{"formula": "rock-salt strontium selenide", "xc": "derived from diffusion Monte Carlo on cohesion (with LDA's fixed nodes) and from the RPA on formation and cohesion (on r2SCAN's orbitals)", "amount by which the random phase approximation underestimates the cohesive energy [eV atom⁻¹]": 0.17}
{"formula": "SrCa2MgSi2O8", "sg": "No. 147", "xc": "derived from diffusion Monte Carlo on cohesion (with LDA's fixed nodes) and from the RPA on formation and cohesion (on r2SCAN's orbitals)", "amount by which the random phase approximation underestimates the cohesive energy [eV atom⁻¹]": 0.25}